K3Er2IrS6 (space group C2/m) / r2SCAN / unit-cell volume: 561.8 Å³ / number of atoms in the cell: 24